Simulation summary

At the DFT-r2SCAN level, the neutral germanium vacancy in Pt3Ge2 [Cmcm] (Wyckoff position 4a at (0, 0, 0), Ge-rich limit) shows an E_form of 1.33 eV.
According to DFT-HSE06, the (10-10) surface plane of TaHfN2 [P-3m1] (10.3 Å slab) (remark: doubtful: it includes the strain energy of another functional's geometry) has a surface formation energy of -0.07 J m-2.